DFT-r2SCAN predicts that Bi2O3 (space group P4_2/nmc) has a cell volume V (20 atoms) of 341.8 Å³.

PET-OMat-S (machine-learned potential) gives Cd6SeS2Te3 (space group P31m) a cell volume V (Z = 1) of 380.3 Å³.

MACE-MPA-0 (machine-learned potential) gives Fe2Al3 (space group P-3m1) (remark: not the ground state) a cell volume V (Z = 1) of 71.22 Å³.

r2SCAN+rVV10 predicts that C12H12N4S2 (space group P2_1/c) has a cell volume V (Z = 2) of 610.8 Å³.

DFT-r2SCAN predicts that AgCuGa2Se4 (space group I-4) has a cell volume V of 372.8 Å³ and a number of formula units Z of 2.

DFT-r2SCAN predicts that ScMg4Hf (space group P4/mmm) has a cell volume V of 133.9 Å³, a number of formula units Z of 1 and a volume per atom of 22.32 Å³.

PET-OMAD-S (machine-learned potential) gives Ta3As2P (space group Cmcm) a cell volume V (Z = 4) of 397.4 Å³.

r2SCAN+rVV10 predicts that NaSbSe2 (space group R-3m) has a cell volume V (hexagonal axes) of 304.4 Å³, a number of atoms in the cell of 12 and a volume per atom of 25.37 Å³.

DFT-PBEsol predicts that antifluorite Li2O has a cell volume V of 96.13 Å³ and a number of formula units Z of 4.

DFT (LDA) gives SnGeSb2 (space group I-42d) a cell volume V of 410.2 Å³ and a number of atoms in the cell of 16.

r2SCAN+D3(BJ) gives In5BiS9 (space group Cm) a cell volume V (30 atoms) of 696.2 Å³.

DFT-r2SCAN gives V3Mn4Al (space group Pmmm) a cell volume V (Z = 1) of 108.5 Å³.

DFT-PBE predicts that YW2B6 (space group Immm) has a cell volume V of 187.9 Å³ and a number of formula units Z of 2.

PET-OMat-S+D3(BJ) (machine-learned potential) predicts that MgCdZn3Te5 (space group R3m) has a cell volume V (hexagonal axes) of 911.8 Å³, a number of atoms in the cell of 30 and a volume per atom of 30.39 Å³.

DFT-PBE predicts that Mg2AuAgZn2 (space group P-6m2) has a cell volume V (Z = 1) of 105.9 Å³ and a volume per atom of 17.65 Å³.

DFT-PBEsol predicts that LiNbF3 (space group P6_3/mmc) has a cell volume V of 173.8 Å³ and a number of atoms in the cell of 10.

DFT-r2SCAN gives TiO2-II a cell volume V (12 atoms) of 123.2 Å³.

vdW-DF3-opt2 gives ZrO2 (space group Pbcn) a cell volume V (Z = 4) of 148.9 Å³.

DFT-PBE predicts that Sn3PO4F3 (space group R3) has a cell volume V (hexagonal axes, Z = 3) of 622.1 Å³.

DFT-r2SCAN predicts that YPt2Cu3 (space group Imm2) has a cell volume V (12 atoms) of 189.6 Å³.

r2SCAN+D3(BJ) predicts that CuAgGa2Br8 (space group C2) has a cell volume V of 721.2 Å³ and a number of formula units Z of 2.

r2SCAN+rVV10 predicts that KLiScBr5 (space group C2/c) has a cell volume V of 971.8 Å³ and a number of formula units Z of 4.

DFT-r2SCAN predicts that Ba2(BO3)(NO3) (space group Pmm2) has a cell volume V of 132.8 Å³ and a number of formula units Z of 1.

rev-vdW-DF2 predicts that GeSiCSn (space group P3m1) has a cell volume V (12 atoms) of 217.3 Å³ and a volume per atom of 18.11 Å³.